Calculated properties

r²SCAN+SOC predicts that electrons in Cu2O [P21/m] (remark: The undoped crystal's own electrons and holes change the coefficient by 10 μV/K or more up to 10¹⁹ per cm³ at 300 K, up to 10¹⁹ at 600 K and up to 10²⁰ at 900 K, and the second set's often at heavier doping and lower temperature too. Those values, of which some even have their sign reversed, hang on the overlap, and on giving electrons and holes the same relaxation time. r2SCAN can close a real gap. HSE06 gives these bands a gap of 0.35 eV) has a peak thermoelectric power factor per relaxation time at 300 K of 5.0 ×10¹⁰ W/(m K² s), a peak thermoelectric power factor per relaxation time at 600 K of 17 ×10¹⁰ W/(m K² s) and a peak thermoelectric power factor per relaxation time at 900 K of 32 ×10¹⁰ W/(m K² s).

r²SCAN gives Ba4PdSi3 [Pmm2] an elastic modulus c<sub>44</sub> of 16.4 GPa, an elastic modulus c<sub>55</sub> of 7.9 GPa and an elastic modulus c<sub>66</sub> of 18.3 GPa.

PET-OMAD-S (machine-learned potential) gives Y<sub>4</sub>SnBiS<sub>2</sub> [No. 10] a minimum optical phonon frequency ω<sub>min</sub> at the Γ point (imaginary modes negative) of 61.34 cm^-1.

r²SCAN+rVV10 gives KAlSi<sub>2</sub>S<sub>6</sub> [No. 140] an enthalpy of formation of -1.1 eV atom⁻¹.

LDA predicts that Ir8AgPtCu2 [Imm2] (remark: doubtful: it includes the strain energy of another functional's geometry) has an enthalpy of formation of 0.2 eV atom⁻¹.

GGA-PBEsol gives MnCoLiAu<sub>6</sub> [No. 8] an average volume per atom of 15 Å3/atom.

HSE06 gives a neutral S monovacancy (V<sub>S</sub>) in SnSTe [No. 5] (36-atom cell) a computed largest gap near E<sub>F</sub> of 1.708 eV and a computed energy gap between occupied and unoccupied states of 1.708 eV.

r²SCAN+U+rVV10 gives MnRuO<sub>3</sub>(SO<sub>4</sub>) [No. 2] an enthalpy of formation of -1.4 eV atom⁻¹.